Simulation summary

Task: estimate the r2SCAN meta-GGA result for Co$_{72}$Ta$_{16}$B$_{12}$ glass (remark: a learned potential made the glass).
Answer: harmonic c$_V$ at 500 K 0.328 J/(g K) and harmonic c$_V$ at 600 K 0.332 J/(g K)

Task: estimate the r2SCAN meta-GGA result for Fe$_{78}$P$_{17}$W$_5$ glass (remark: a learned potential made the glass).
Answer: harmonic c$_V$ at 500 K 0.413 J/(g K) and harmonic c$_V$ at 600 K 0.417 J/(g K)